1. hexagonal Ga$_3$Ti$_{12}$KC$_6$O$_6$ (#189): r2SCAN unit-cell volume (28 atoms) 372.4 Å³, volume per atom 13.30 Å³
2. monoclinic C$_4$O$_2$S$_4$ (#14): r2SCAN+D4 unit-cell volume 348.2 Å³, number of atoms in the cell 20
3. tetragonal RuFeSc$_2$ (#123): LDA (remark: doubtful) unit-cell volume 59.58 Å³, number of atoms in the cell 4
4. orthorhombic La$_4$GeN$_2$ (#63): r2SCAN unit-cell volume 650.2 Å³, number of atoms in the cell 28, volume per atom 23.22 Å³
5. MgCd5Te6 (C222): AM05 unit-cell volume 820.9 Å³, number of atoms in the cell 24
6. tetragonal PbInAg$_6$ (#123): LAK unit-cell volume (8 atoms) 171.9 Å³, volume per atom 21.48 Å³
7. hexagonal PtFe$_2$ (#194): r2SCAN unit-cell volume 155.4 Å³, number of formula units Z 4
8. trigonal MoNaCsCl$_6$ (#149): SevenNet-0 (machine-learned potential) (remark: doubtful: it relaxed to a cell whose proportions differ from the given one's by over 8%) unit-cell volume (9 atoms) 303.3 Å³
9. cubic TaYMgPbO$_6$ (#216): r2SCAN unit-cell volume 494.7 Å³, number of formula units Z 4, volume per atom 12.37 Å³
10. A15 V3Pd (Pm-3n): r2SCAN unit-cell volume (Z = 2) 109.3 Å³
11. cubic scandium nitride: PBEsol unit-cell volume (Z = 4) 89.02 Å³
12. tetragonal SnAg$_4$Sb (#99): OFR2 unit-cell volume 121.1 Å³, number of atoms in the cell 6
13. rock-salt CaS (Fm-3m): PET-OMAD-S (machine-learned potential) unit-cell volume 178.7 Å³, number of formula units Z 4
14. tetragonal SnZnCs$_2$Te$_4$ (#121): PBEsol unit-cell volume 587.0 Å³, number of formula units Z 2
15. tetragonal cadmium indium selenide (#111): PET-OMAD-S+D3(BJ) (machine-learned potential) unit-cell volume 188.4 Å³, number of formula units Z 1
16. tetragonal VTaO$_5$ (#107): PBEsol unit-cell volume 237.3 Å³, number of formula units Z 2